Computed values

At the r2SCAN+D3(BJ)-ATM level, YScGa2N4 (C2/m) shows a unit cell volume of 182.0 Å³ and a number of formula units Z of 2.
According to r2SCAN+D4, tetragonal BiOBr (P4/nmm) has a unit cell volume (Z = 2) of 127.1 Å³.
According to DFT (PBEsol), Li2Pt2B (P4/mbm) has a unit cell volume of 134.4 Å³ and a number of atoms in the cell of 10.
According to MACE-MPA-0 (machine-learned potential), TiVSi (No. 216) has a unit cell volume of 209.4 Å³, a number of formula units Z of 4 and a volume per atom of 17.45 Å³.
According to MACE-MPA-0 (machine-learned potential), Hf3SrBa2O9 (No. 164) has a unit cell volume (Z = 1) of 219.7 Å³.
According to PBEsol+D3, Ca4H7F (No. 215) has a unit cell volume of 152.3 Å³, a number of atoms in the cell of 12 and a volume per atom of 12.69 Å³.
According to DFT (PBE), GeSiCSn (No. 25) has a unit cell volume (Z = 1) of 73.81 Å³.
At the DFT (PBEsol) level, NbRbTe2 (No. 187) shows a unit cell volume of 113.7 Å³ and a number of formula units Z of 1.